First-principles data

At the r2SCAN level, Th3Ni4In13 (Pm-3n) shows a net magnetic moment of 0.00 μB/atom. According to r2SCAN, EuTiN₂ (europium titanium nitride) (No. 59) has a net magnetic moment of 1.74 μB/atom. According to r2SCAN, NbCoGe (niobium cobalt germanide) (No. 62) (remark: the magnetic order is undecided) has a net magnetic moment of 0.00 μB/atom. At the r2SCAN level, PuCuZnP₂ (plutonium copper zinc phosphide) (No. 156) shows a net magnetic moment of 0.00 μB/atom.